DFT results

[r2SCAN] YAgHg2F8 [I-4m2]: bulk modulus = 97 GPa
[LDA] Cd2Zn2S3Te [R3m]: bulk modulus = 64 GPa
[r2SCAN+rVV10] KYTe4 [P4/nbm]: bulk modulus = 31 GPa
[PET-OMat-S (machine-learned potential)] HfZr2Ni4Ge2Si2 [Immm]: bulk modulus = 157 GPa